Calculated properties

| compound | space group | method | result |
|---|---|---|---|
| AlTi₅Y₂Ge₂ | I4/mmm | DFT (PBE) | volume of the unit cell 385.2 Å³; number of atoms in the cell 20 |
| rock-salt LaTe | Fm-3m | LAK | volume of the unit cell 287.5 Å³; number of formula units Z 4 |
| NiNb₃Ta₂ | R3̄m | hybrid DFT (HSE06) | volume of the unit cell (hexagonal axes) 306.4 Å³; number of atoms in the cell 18 |
| TlKSb₂O₄ | C2 | DFT (r2SCAN) | volume of the unit cell 327.2 Å³; number of formula units Z 2 |
| K₂H₄CoS₂O₁₀ | P1̄ | DFT (PBEsol) | volume of the unit cell 218.8 Å³; number of atoms in the cell 19 |
| NbAlO₄ | I4̄m2 | SCAN+rVV10 | volume of the unit cell 135.6 Å³; number of atoms in the cell 12; volume per atom 11.30 Å³ |
| Ga₄Mo₂Ti₃Hf₃ | C2/m | r2SCAN+SOC | volume of the unit cell (24 atoms) 405.9 Å³; volume per atom 16.91 Å³ |
| YPd2Si2 | I4/mmm | DFT (r2SCAN) | volume of the unit cell 169.7 Å³; number of atoms in the cell 10 |
| OsTa₂ | P3̄m1 | MACE-MPA-0 (machine-learned potential) | volume of the unit cell 50.20 Å³; number of atoms in the cell 3 |
| B32 ZnLi | - | DFT (PBEsol) | volume of the unit cell (16 atoms) 222.5 Å³ |
| Sr₂S₃ | P1̄ | HISS | volume of the unit cell 129.4 Å³; number of atoms in the cell 5 |
| ZnSn₅P₆O₂₄ | R3 | DFT (r2SCAN) | volume of the unit cell (hexagonal axes) 1440 Å³; number of atoms in the cell 108 |